Q: What does r2SCAN give for Fe2 Rb2 S4 U1 (C2/m, No. 12)?
A: The site moments (Fe) is 3.02 μB and the site moments (U) is -2.24 μB.

Task: estimate the r²SCAN+U result for Ba2CuZnFe2F14 (C2/c).
Answer: site moments (Cu) -0.76 μB and site moments (Fe) 4.06 μB

Q: What does r²SCAN+U+rVV10 give for Cl1 Co1 O4 Tc1 (P1̄, No. 2)?
A: The site moments (Co) is 2.57 μB and the site moments (Cl) is 0.09 μB.

Task: estimate the r2SCAN result for Cu3MnTe2S2 (Cmm2).
Answer: site moments (Mn) 2.97 μB, site moments (Te) -0.15 μB and site moments (S) -0.09 μB

Q: What does r2SCAN give for Cl1 F6 Re1 Tl3 (P4/mbm, No. 127)?
A: The site moments (Re) is 1.48 μB.

Task: estimate the r2SCAN result for C2 Mn6 N1 (P3̄1m, No. 162).
Answer: site moments (Mn) 2.49 μB, site moments (C) -0.29 μB and site moments (N) -0.17 μB

Q: What does r²SCAN+U+rVV10 give for Br6 Cr1 Rb3 (R3̄c, No. 167)?
A: The site moments (Cr) is 2.93 μB.

Q: What does r2SCAN give for Fe2 Ir1 Mn1 (I4/mmm, No. 139)?
A: The site moments (Mn) is -3.56 μB, the site moments (Fe) is 2.94 μB and the site moments (Ir) is 0.33 μB.

Task: estimate the r²SCAN+U+rVV10 result for Cl9 Cr2 Mn1 Rb3 (P3̄m1, No. 164).
Answer: site moments (Mn) 4.46 μB and site moments (Cr) 3.57 μB

Task: estimate the r2SCAN result for Tl3Cr2HfS6 (C2/m).
Answer: site moments (Cr) 2.80 μB

Q: What does r²SCAN+U give for CaNi2O4 (Cmcm)?
A: The site moments (Ni) is 1.14 μB.

Task: estimate the r²SCAN+rVV10 result for Np2 Pa1 Rb3 Te6 (C2/m, No. 12).
Answer: site moments (Pa) 1.46 μB and site moments (Np) 3.92 μB

Q: What does r2SCAN give for Ag2 F7 Pd1 (C2/c, No. 15)?
A: The site moments (Ag) is 0.27 μB and the site moments (Pd) is 0.04 μB.

Task: estimate the r²SCAN+rVV10 result for Rb3LiU3S8 (R-3m).
Answer: site moments (U) 1.91 μB

Q: What does r2SCAN give for Ba2AmOsO6 (Fm-3m)?
A: The site moments (Am) is 5.04 μB, the site moments (Os) is -1.25 μB and the site moments (O) is -0.11 μB.

Q: What does r²SCAN+U give for CaCu3MnRu3O12 (R-3)?
A: The site moments (Cu) is 0.44 μB, the site moments (Mn) is 3.61 μB and the site moments (Ru) is -1.07 μB.